DFT results

At the r2SCAN level, La2Ni3SnGe4 (P-4m2) shows a Ge 4p PDOS per atom integrated over occupied states of 2.8 and a germanium 4p band centre (filled states only, Fermi level at zero) of -3.37 eV. At the r2SCAN level, LaScAu4 (P4/mmm, tetragonal) shows a La 5d PDOS per atom integrated over occupied states of 2.4, a lanthanum 5d band centre (filled states only, Fermi level at zero) of -2.84 eV, a La 4f PDOS per atom integrated over occupied states of 0.2, a lanthanum 4f band centre (filled states only, Fermi level at zero) of -2.60 eV, a Sc 3d PDOS per atom integrated over occupied states of 1.8 and a scandium 3d band centre (filled states only, Fermi level at zero) of -2.70 eV.